Calculations on CsLaTe4 (P4/nbm) with r2SCAN+rVV10 yield a cell volume of 469.7 Å³ and a number of atoms in the cell of 12.
With r2SCAN+rVV10, we obtain for Ba2Se2S (Cc, monoclinic) a volume of the conventional unit cell (20 atoms) of 626.2 Å³.
With HSE06, we obtain for Y3OsZn2 (P4/mmm, tetragonal) a cell volume V (Z = 1) of 131.7 Å³.
With SevenNet-0+D3(BJ) (machine-learned potential), we obtain for oxygen (P4_2/mnm, tetragonal) (remark: doubtful: it relaxed to a cell whose proportions differ from the given one's by over 8%) a unit cell volume (4 atoms) of 79.66 Å³.
Calculations on bcc Fe (Im-3m) with RPBE yield a unit-cell volume of 23.65 Å³, a number of atoms in the cell of 2 and a volume per atom of 11.83 Å³.
With HSE06, we obtain for CaMo5O8 (P2_1/c, monoclinic) a unit cell volume of 635.0 Å³ and a number of formula units Z of 4.
With r²SCAN, we obtain for C14 CrBe2 a volume of the conventional unit cell (Z = 4) of 113.8 Å³ and a volume per atom of 9.480 Å³.
Calculations on CaPb2WO6 (R3, rhombohedral) with r²SCAN yield a unit-cell volume (hexagonal axes) of 432.9 Å³ and a number of formula units Z of 3.